| formula | space group | method | result |
|---|---|---|---|
| L10 NiPt | P4/mmm | SevenNet-l3i5 (machine-learned potential) | unit-cell volume 26.80 Å³; number of atoms in the cell 2 |
| Na₂InRhCl₆ | R3 | DFT-r2SCAN | cell volume (hexagonal axes, Z = 3) 761.5 Å³; volume per atom 25.38 Å³ |
| Ti₄SiC₃ MAX phase | - | PET-OMAD-S (machine-learned potential) | unit cell volume (16 atoms) 180.7 Å³ |
| YIrPtSi2 | P4/nmm | PET-MAD-S 1.6 (machine-learned potential) | conventional cell volume (10 atoms) 167.9 Å³ |